Computed values

ZnGa₂O₄(100) covered by Ag(100); r2SCAN+rVV10; shortest film–substrate distance: 2.21 Å; interfacial dipole energy: -1.40 eV
MgSiAs₂(001) covered by ZnSnAs₂(100); r2SCAN+rVV10; shortest cross-interface distance d_min: 2.36 Å
Im-3m Nb(110) on Pbca HfO2(010), fit 2; r2SCAN+rVV10; shortest film–substrate distance: 2.10 Å
R-3m Ti8C5(0001) on Fm-3m BaS(100); r2SCAN+rVV10; shortest film–substrate distance: 2.48 Å; interfacial dipole energy: 2.79 eV
IrSb₃(110) covered by Si₃Ge(112) [diamond structure (110)]; r2SCAN+rVV10; shortest film–substrate distance: 2.37 Å
ThO₂(111) covered by Bi(0001); r2SCAN+rVV10; shortest film–substrate distance: 3.16 Å; interfacial dipole energy: 0.23 eV
ZnRh₂O₄(100) covered by TaN(10-10) [P-6m2]; r2SCAN+rVV10; shortest film–substrate distance: 1.84 Å; interfacial dipole energy: 0.07 eV
Im-3m Ta(110) on Pmn21 Cu2MgSiS4(110); r2SCAN+rVV10; shortest film–substrate distance: 2.41 Å; interfacial dipole energy: 0.881 eV
BaMg₂Sb₂(0001) covered by TaSi₂(0001); r2SCAN+rVV10; shortest film–substrate distance: 2.57 Å; interfacial dipole energy: 0.86 eV
Ni₃Sn₄(100) covered by Ba₃SnO(100); r2SCAN+rVV10; shortest film–substrate distance: 2.47 Å
P63/mmc Mg(0001) on P63/mmc MoS2(0001); r2SCAN+rVV10; shortest film–substrate distance: 2.63 Å; interfacial dipole energy: -0.894 eV
NdRhO₃(011) covered by SrSn₂As₂(0001); r2SCAN+rVV10; shortest film–substrate distance: 2.03 Å; interfacial dipole energy: 0.05 eV
BiOCl(001) covered by MnGa(001); r2SCAN+rVV10; shortest film–substrate distance: 2.92 Å
BaNiO₃(11-20) covered by WSi₂(001); r2SCAN+rVV10; shortest film–substrate distance: 1.60 Å; interfacial dipole energy: 0.29 eV
InP(100) covered by TiGa₃(001); r2SCAN+rVV10; shortest film–substrate distance: 2.43 Å
GaSb(100) covered by YSe(100); r2SCAN+rVV10; shortest film–substrate distance: 2.83 Å; interfacial dipole energy: -1.79 eV
AlTaO₄(001) covered by LaSe(100); r2SCAN+rVV10; shortest film–substrate distance: 2.34 Å; interfacial dipole energy: -2.00 eV
ZnWO₄(010) covered by Tc(0001); r2SCAN+rVV10; shortest film–substrate distance: 2.12 Å; interfacial dipole energy: 0.45 eV
Rb₂P₃(011) covered by δ-NbN(100); r2SCAN+rVV10; shortest film–substrate distance: 2.65 Å; interfacial dipole energy: 1.10 eV
cubic CuI(110) covered by TaNi₃(010); r2SCAN+rVV10; shortest film–substrate distance: 2.35 Å; interfacial dipole energy: 0.44 eV
ZnSe(100) covered by AlInP₂(001) [zincblende (100)], lattice match 2; r2SCAN+rVV10; shortest cross-interface distance d_min: 2.32 Å
C2/m Ni3Sn4(20-1) on I-42d CaGeN2(110); r2SCAN+rVV10; shortest film–substrate distance: 1.91 Å; interfacial dipole energy: 1.14 eV
P63/mmc Tm(10-11) on F-43m BN(110); r2SCAN+rVV10; shortest film–substrate distance: 2.27 Å; interfacial dipole energy: -1.51 eV
FePt(101) covered by Ti(10-11); r2SCAN+rVV10; shortest film–substrate distance: 2.34 Å